compound  symmetry  theory  result
Al2Co2Mn2NiRh  #115  r²SCAN  quadrupole coupling size (Ni) 0.234 MHz; highest NQR line (Ni) 0.117 MHz; field gradient Vzz (Al) 0.61 ×10²¹ V/m²; field gradient's asymmetry (Al) 0.83; quadrupole coupling size (Al) 2.15 MHz; highest NQR line (Al) 0.583 MHz
ordered LaPdAs0.5P0.5  #187  r²SCAN  quadrupole coupling size (As) 54.0 MHz; highest NQR line (As) 27.0 MHz; field gradient Vzz (P) -4.17 ×10²¹ V/m²; field gradient's asymmetry (P) 0.00
Au3MgPd3  #176  r²SCAN  quadrupole coupling size (Pd) 35.7 MHz; highest NQR line (Pd) 10.4 MHz
C2CrKO6  #148  r²SCAN+U  quadrupole coupling size (Cr) 1.26 MHz; highest NQR line (Cr) 0.632 MHz; field gradient Vzz (C) 3.01 ×10²¹ V/m²; field gradient's asymmetry (C) 0.00; field gradient Vzz (O) 12.7 ×10²¹ V/m²; field gradient's asymmetry (O) 0.94